DFT results

PBEsol gives B3PAsSb in Cm (remark: doubtful) a relative permittivity εr (electronic contribution, averaged over directions) of 10.57 and a mean long-wavelength refractive index of 3.251. PBEsol predicts that SrMgZn2H4F4 in Cmmm has a relative permittivity εr (electronic contribution, averaged over directions) of 3.152 and a mean long-wavelength refractive index of 1.776. r2SCAN+D4 predicts that Ca4BiSe2I in I4/mmm has a relative permittivity εr (electronic contribution, averaged over directions) of 6.332 and a mean long-wavelength refractive index of 2.516. PBEsol predicts that CsRbPb2Br6 in Pmn21 has a relative permittivity εr (electronic contribution, averaged over directions) of 4.118 and a mean long-wavelength refractive index of 2.029. r2SCAN+D3(BJ)-ATM gives BaCdOPo in P63mc (+0.75% biaxial strain in the (10-10) plane) (remark: doubtful) a relative permittivity εr (electronic contribution, averaged over directions) of 6.432 and a mean long-wavelength refractive index of 2.536. PBEsol predicts that OsAs4 in C2221 (remark: doubtful) has a relative permittivity εr (electronic contribution, averaged over directions) of 25.18 and a mean long-wavelength refractive index of 5.018. r2SCAN+D4 predicts that KRb3Ag2Sb2 in Pm has a relative permittivity εr (electronic contribution, averaged over directions) of 6.149 and a mean long-wavelength refractive index of 2.480. r²SCAN predicts that CaCdZn2Te4 in R3m (remark: doubtful) has a relative permittivity εr (electronic contribution, averaged over directions) of 6.744 and a mean long-wavelength refractive index of 2.597.